compound & symmetry & method & result \\
\hline
cubic lithium oxide & Pn$\bar{3}$m, #224 & PBE+SOC & unit cell volume 75.11 Å³; number of formula units Z 2 \\
ZrFe4Al8 & I4/mmm & r²SCAN & volume of the unit cell (26 atoms) 365.0 Å³ \\
tetragonal AuK$_{5}$O$_{2}$Se & P4/mmm, #123 & GGA-PBEsol & conventional cell volume (Z = 1) 249.6 Å³ \\
tetragonal Mg$_{2}$Sb & I4/mmm, #139 & r²SCAN & volume of the conventional unit cell 280.6 Å³; number of formula units Z 4 \\
orthorhombic Cu$_{2}$ScZr & Cmcm, #63 & r²SCAN & cell volume V 275.7 Å³; number of formula units Z 4 \\
ZrCo2Ag & P3 & r²SCAN & unit-cell volume 358.3 Å³; number of atoms in the cell 24; volume per atom 14.93 Å³ \\
cubic In$_{2}$LiPt & Fm$\bar{3}$m, #225 & r²SCAN & conventional cell volume (Z = 4) 280.9 Å³; volume per atom 17.56 Å³ \\
CeScCSe & P63mc & GGA-PBE & unit cell volume (Z = 2) 153.3 Å³ \\
tetragonal AsSiTa & P4/nmm, #129 & r²SCAN & unit cell volume (6 atoms) 96.48 Å³ \\
tetragonal CdCsP & P4/nmm, #129 & r²SCAN+rVV10 & unit-cell volume 174.3 Å³; number of atoms in the cell 6 \\
cubic chromium & Im$\bar{3}$m, #229 & PET-OMat-S (machine-learned potential) & unit cell volume (2 atoms) 23.15 Å³; volume per atom 11.57 Å³ \\
tetragonal Al$_{6}$IrNiRu$_{4}$ & P4mm, #99 & r²SCAN & cell volume V 156.6 Å³; number of atoms in the cell 12; volume per atom 13.05 Å³ \\